Simulation summary

Task: estimate the PBE+D3 result for 2H-SnS2 (space group P-3m1) (-0.5% biaxial strain in the (0001) plane).
Answer: hole mass (harmonic mean over directions) 1.472 m_e, energy relative to the unstrained cell 0.552 meV/atom and mean in-plane stress, positive in tension -0.751 GPa

Q: What does DFT (PBEsol) give for YGaN2 (space group P-4m2)?
A: The hole mass (harmonic mean over directions) is 1.374 m_e, the shear modulus (Hill average) is 32.79 GPa, the Young's modulus (Hill average) is 91.13 GPa, the elastic constant C11 is 225.3 GPa and the elastic constant C12 is 68.94 GPa.

Task: estimate the DFT (PBEsol) result for Pb₃ZrTi₂O₉ (space group P4mm) (+1% biaxial strain in the (001) plane).
Answer: hole mass (harmonic mean over directions) 0.511 m_e, energy relative to the unstrained cell 1.408 meV/atom and mean in-plane stress, positive in tension 1.825 GPa

Task: estimate the DFT-LDA result for SrCa₃Zn₂N₄ (space group Amm2) (remark: doubtful).
Answer: hole mass (harmonic mean over directions) 0.781 m_e